{"compound": "Zr6SiSb2", "space_group": "P-62m", "method": "r2SCAN+D3(BJ)+SOC", "cell volume V (9 atoms) [Å³]": 192.4}
{"compound": "BeBCN3", "space_group": "P21/m", "method": "r²SCAN", "unit cell volume [Å³]": 112.0, "number of formula units Z": 2}
{"compound": "In3NAs2", "space_group": "P3m1", "method": "GGA-PBEsol", "cell volume (6 atoms) [Å³]": 141.1}
{"compound": "Zr2MoO6", "space_group": "P-1", "method": "r2SCAN+U", "volume of the conventional unit cell (9 atoms) [Å³]": 102.2, "volume per atom [Å³]": 11.36}
{"compound": "BaCuCm2O5", "space_group": "P4/mbm", "method": "r²SCAN", "cell volume (18 atoms) [Å³]": 257.9}
{"compound": "Rb2CdF6", "space_group": "Fm-3m", "method": "HSE06", "unit cell volume (Z = 4) [Å³]": 676.6}
{"compound": "Ni3Sn2Bi2", "space_group": "C2/m", "method": "PET-OMat-S (machine-learned potential)", "cell volume [Å³]": 276.2, "number of atoms in the cell": 14}
{"compound": "GeSSe", "space_group": "P3m1", "method": "PBE+D3(BJ)", "cell volume [Å³]": 62.39, "number of formula units Z": 1}
{"compound": "SnGeSi6O16", "space_group": "Immm", "method": "rigid-ion Morse (force field)", "volume of the unit cell [Å³]": 427.7, "number of formula units Z": 2}
{"compound": "In4AlP4As", "space_group": "I-4m2", "method": "PET-OMat-S (machine-learned potential)", "unit cell volume [Å³]": 515.2, "number of formula units Z": 2}
{"compound": "Ga2AlSbAs2", "space_group": "Cm", "method": "PET-OMAD-S (machine-learned potential)", "volume of the conventional unit cell (Z = 2) [Å³]": 295.3}
{"compound": "NaS2", "space_group": "P-3m1", "method": "PBE+D3(BJ)", "cell volume V (3 atoms) [Å³]": 55.95, "volume per atom [Å³]": 18.65}
{"compound": "B2AsSb", "space_group": "Aem2", "method": "r²SCAN", "cell volume V (Z = 8) [Å³]": 506.6}
{"compound": "A15 V3Ge", "method": "rSCAN", "volume of the conventional unit cell [Å³]": 106.0, "number of atoms in the cell": 8, "volume per atom [Å³]": 13.25}
{"compound": "Sr(OH)I·4H2O", "space_group": "P-1", "method": "r2SCAN+rVV10", "cell volume V [Å³]": 350.1, "number of formula units Z": 2}
{"compound": "Hg3In6P5S4", "space_group": "I-4m2", "method": "r2SCAN+rVV10", "unit cell volume (Z = 2) [Å³]": 935.3, "volume per atom [Å³]": 25.98}
{"compound": "Nb5Te4", "space_group": "I4/m", "method": "r²SCAN", "unit cell volume [Å³]": 399.4, "number of atoms in the cell": 18, "volume per atom [Å³]": 22.19}
{"compound": "Al2Se2S", "space_group": "Cc", "method": "r²SCAN", "unit cell volume (20 atoms) [Å³]": 487.8, "volume per atom [Å³]": 24.39}
{"compound": "NbPt3", "space_group": "Pm-3m", "method": "MACE-MPA-0 (machine-learned potential)", "unit cell volume (Z = 1) [Å³]": 63.92}
{"compound": "Zr2PdAl2", "space_group": "P4/mbm", "method": "PET-OMat-S (machine-learned potential)", "conventional cell volume (Z = 2) [Å³]": 186.3, "volume per atom [Å³]": 18.63}
{"compound": "Li2Ga", "space_group": "Cmcm", "method": "r²SCAN", "cell volume V [Å³]": 183.1, "number of formula units Z": 4}
{"compound": "InAlSb2", "space_group": "Cm", "method": "MACE-MPA-0 (machine-learned potential)", "conventional cell volume [Å³]": 787.3, "number of formula units Z": 6, "volume per atom [Å³]": 32.81}
{"compound": "Cd4SeS3", "space_group": "R3m", "method": "r²SCAN", "unit cell volume (hexagonal axes) [Å³]": 629.0, "number of formula units Z": 3}
{"compound": "Hg2ZnTe3", "space_group": "Imm2", "method": "LDA", "volume of the conventional unit cell (Z = 2) [Å³]": 372.2, "volume per atom [Å³]": 31.01}